DFT results

Crystal & Space group & Case & Theory & Remark & Lowest plasmon excitation energy (polarization-averaged or polarized along the best-conducting direction) [eV] \\
\hline
Ni$_6$Zn$_2$C & Fm$\bar{3}$m, No. 225 & - & r2SCAN, for the best-conducting or the mean polarisation & above a zero of ε1 at 0.21 eV that is too damped to count & 14.85 \\
Ca$_2$Pd$_3$Ge & R$\bar{3}$m, No. 166 & wavelength: 1240, thickness: 10 & r2SCAN, for the best-conducting or the mean polarisation & above a zero of ε1 at 0.75 eV that is too damped to count & 10.63 \\
Hf$_2$Zr$_2$N$_3$ & C2/m, No. 12 & - & r2SCAN, for the best-conducting or the mean polarisation & above a zero of ε1 at 1.57 eV that is too damped to count & 14.58 \\
Sc3Ti2N4 & P-3m1 & wavelength: 500, thickness: 10 & r2SCAN, for the best-conducting or the mean polarisation & above a zero of ε1 at 0.54 eV that is too damped to count & 2.46 \\
CsYAgTe$_3$ & Cmcm, No. 63 & - & r2SCAN, for the best-conducting or the mean polarisation & - & 1.61 \\
ZrTi$_3$N & Pm$\bar{3}$m, No. 221 & - & r2SCAN, for the best-conducting or the mean polarisation & above a zero of ε1 at 1.54 eV that is too damped to count & 12.95 \\
UFeSi & Pnma, No. 62 & - & r2SCAN, for the best-conducting or the mean polarisation & above a zero of ε1 at 0.40 eV that is too damped to count & 16.86 \\
YGe$_3$ & Cmcm, No. 63 & - & r2SCAN+rVV10, for the best-conducting or the mean polarisation & - & 16.19 \\
MgTi$_2$TaN$_4$ & P4/mmm, No. 123 & - & r2SCAN, for the best-conducting or the mean polarisation & above a zero of ε1 at 2.38 eV that is too damped to count & 13.28 \\